{"compound": "Ag2Ba3Sb4", "space_group": "C2/m", "system": "applied [001]–[010] shear of +4.5%", "method": "DFT-PBEsol", "energy relative to the unstrained cell [meV/atom]": 2.292, "shear stress [GPa]": 0.580}
{"compound": "Ti4C2As", "space_group": "Cmcm", "method": "DFT-r2SCAN", "absorption of a small sphere in water (400 to 700 nm) [μm²/μm³]": 13, "absorption of a small sphere in water (700 to 1350 nm) [μm²/μm³]": 5.9}
{"compound": "Sn4WC5", "space_group": "P3m1", "method": "PBEsol+SOC", "density of states within about 0.2 eV of the Fermi level [states/eV per atom]": 0.224}
{"compound": "NpCoCaO6", "space_group": "P-31c", "method": "r2SCAN+U", "energy above hull [meV/atom]": 112, "density [g/cm³]": 6.20}
{"compound": "Mg2Al2S3Te2", "space_group": "P-3m1", "method": "optB86b-vdW", "remark": "without LO-TO splitting", "top optical phonon [cm⁻¹]": 550}
{"compound": "full-Heusler AlTaFe2", "method": "DFT-r2SCAN", "net moment [μB per atom]": 0.00}
{"compound": "InAuLi2Cl6", "space_group": "R3", "method": "DFT-PBEsol", "lowest optical phonon at the zone centre (negative if imaginary) [cm⁻¹]": 44.76, "mean electronic relative permittivity": 3.831, "long-wavelength refractive index (mean over directions)": 1.957}
{"compound": "La3Rh9B2Sb", "space_group": "P-3m1", "system": "Cl substituting for B, 1 in 4", "method": "PBEsol+DMFT", "largest lasting moment of a d shell in the paramagnet [μB]": 0.133, "largest instantaneous moment of a d shell [μB]": 1.226}
{"compound": "interface of In0.3125Al0.5Ga0.1875As0.0625P0.9375 with GaAs, coherently strained to (001)-oriented GaAs", "method": "HSE06 with spin–orbit coupling", "hole barrier from the first layer into the second [eV]": -0.698, "calculated first layer's gap [eV]": 2.090, "calculated second layer's gap [eV]": 1.304}
{"compound": "InS (indium monosulfide)", "space_group": "Pnnm", "system": "(010)-oriented surface, top layer S, then In, from the bulk band edges", "method": "DFT-HSE06", "surface electron affinity [eV]": 4.90}
{"compound": "OsMg2BaH8", "space_group": "P4_2/mmc", "method": "DFT-r2SCAN", "energy above hull [meV/atom]": 0.0, "cohesive energy [eV/atom]": 3.20, "density [g/cm³]": 4.79, "formation energy with spin-orbit coupling [eV/atom]": -0.503}
{"compound": "Bi2MnY6", "space_group": "P-62m", "method": "r2SCAN+rVV10", "site moments (Mn) [μB]": -3.90}
{"compound": "GaIn3Ba", "space_group": "Cmcm", "method": "DFT-r2SCAN", "unscreened plasma energy of free electrons [eV]": 4.03, "least unscreened plasma energy over polarisations [eV]": 2.72, "lowest plasmon [eV]": 10.91, "sunlight absorbed by an opaque piece [%]": 38, "daylight through a 10 nm film [%]": 15, "width of hyperbolic range [eV]": 0.12}
{"compound": "Am4Cr3MgO12", "space_group": "P-1", "method": "DFT-HSE06", "sizes of the largest moments within atomic spheres (Am) [μB]": 5.30, "sizes of the largest moments within atomic spheres (Cr) [μB]": 2.39}
{"compound": "V2WPt8", "space_group": "C2/m", "method": "DFT-r2SCAN", "states at the Fermi level per eV per atom of its element (V 3d)": 1.31, "states at the Fermi level per eV per atom of its element (W 5d)": 0.69, "states at the Fermi level per eV per atom of its element (Pt 5d)": 0.42}
{"compound": "(130)-oriented UBiBaCsO7 surface", "space_group": "Imma", "method": "DFT-r2SCAN", "remark": "may be polar", "surface energy [J/m²]": 0.79}
{"compound": "Cd5SeS4", "space_group": "R3m", "system": "interstitial S, in the growth that favours it most", "method": "r2SCAN+rVV10 with HSE06 band edges", "formation energy with Fermi level at valence band top (charge +2) [eV]": 1.35, "formation energy with Fermi level at valence band top (charge +1) [eV]": 1.28, "formation energy with Fermi level at valence band top (charge 0) [eV]": 1.58}
{"compound": "ordered AgIn0.5Al0.5Te2", "space_group": "I-4", "method": "r2SCAN and r2SCAN+rVV10", "remark": "signs depend on the cell's orientation", "Pockels coefficient (r41) [pm/V]": 6.13, "Pockels coefficient (r63) [pm/V]": 5.78, "Pockels coefficient (r13) [pm/V]": 1.27, "Pockels coefficient (r51) [pm/V]": 1.25}
{"compound": "C2H3MnN9O", "space_group": "P2_1/c", "method": "r2SCAN+rVV10 and HSE06", "static permittivity": 4.8}
{"compound": "Np2PbCs2Se6", "space_group": "C2/m", "method": "r2SCAN+rVV10", "electron density of states mass [m_e]": 10, "effective density of conduction states at 300 K [per cm³]": 8e+20, "distance to the next conduction band of its spin [eV]": 0.00, "hole mass [m_e]": 6.3, "hole density of states mass [m_e]": 5.2, "effective density of valence states at 300 K [per cm³]": 3e+20}
{"compound": "Ag2SeO3 (silver selenite)", "space_group": "P2_1/c", "system": "Cd_Ag, Wyckoff position 4e at (0.23, 0.08, 0.13), chemical potentials fixed by the host's decomposition products", "method": "r2SCAN with HSE06 band edges", "formation energy with Fermi level in mid gap [eV]": 0.75}
{"compound": "PdIrY2C", "space_group": "P4/mmm", "method": "DFT-PBEsol", "remark": "without LO-TO splitting", "top optical phonon [cm⁻¹]": 897}
{"compound": "ordered KMgAs0.5P0.5", "space_group": "P4mm", "system": "Mg_K, 1b site (0.5, 0.5, 0.28), under growth conditions most favorable to the defect", "method": "r2SCAN+rVV10 with HSE06 band edges", "formation energy with Fermi level in mid gap [eV]": 1.00}
{"compound": "tetragonal palladium sulfide", "system": "Li_i", "method": "DFT-HSE06", "transition level above valence band (+1/0) [eV]": 0.83, "transition level below conduction band (+1/0) [eV]": 0.02}
{"compound": "a-(SiO2)0.876(TiO2)0.093(Y2O3)0.031", "method": "a learned potential", "density [g/cm³]": 2.367, "number density [atoms/nm³]": 65.120, "mean coordination of the cations": 4.134}
{"compound": "SnGaSbO6", "space_group": "P-31c", "system": "hole transport", "method": "r2SCAN with spin–orbit coupling", "remark": "The holes are so heavy that they may hop rather than move in bands, which the calculation assumes", "Seebeck coefficient at 300 K (doping 1e+18 per cm³) [μV/K]": 874, "Seebeck coefficient at 300 K (doping 1e+19 per cm³) [μV/K]": 676, "Seebeck coefficient at 300 K (doping 1e+20 per cm³) [μV/K]": 478, "Seebeck coefficient at 300 K (doping 1e+21 per cm³) [μV/K]": 284}
{"compound": "AgPt3Y2Si4", "space_group": "P-4m2", "method": "DFT-r2SCAN", "electrons per atom (filled shells, Y 4d)": 2.2, "band centre from the Fermi level (filled shells, Y 4d) [eV]": -2.78, "electrons per atom (filled shells, Pt 5d)": 8.9, "band centre from the Fermi level (filled shells, Pt 5d) [eV]": -4.58, "electrons per atom (filled shells, Ag 4d)": 9.7, "band centre from the Fermi level (filled shells, Ag 4d) [eV]": -5.85}
{"compound": "(001)-oriented Tl5Sr3 surface", "space_group": "Cmcm", "system": "top layer a half-occupied layer of Tl, then SrTl3", "method": "DFT-r2SCAN", "work function [eV]": 3.58}
{"compound": "chalcopyrite cadmium silicon arsenide", "system": "P_Si", "method": "r2SCAN with HSE06 band edges", "remark": "further charges may be stable", "transition level above valence band (+1/-1) [eV]": 1.18, "transition level below conduction band (+1/-1) [eV]": 0.25}
{"compound": "Al20Cr2La", "space_group": "Fd-3m", "method": "DFT-r2SCAN", "mean Bader charge (La) [e]": 1.06, "mean Bader charge (Cr) [e]": -1.40, "mean Bader charge (Al) [e]": 0.09}
{"compound": "Zn4Au3MgSr2", "space_group": "P-4m2", "method": "DFT-r2SCAN", "nearest neighbours (Au–Zn) [Å]": 2.62, "nearest neighbours (Mg–Zn) [Å]": 2.72, "nearest neighbours (Sr–Au) [Å]": 3.28}
{"compound": "Au5Ca3", "space_group": "P-62m", "method": "DFT-r2SCAN", "states at Fermi level with spin-orbit coupling [per eV per atom]": 0.31}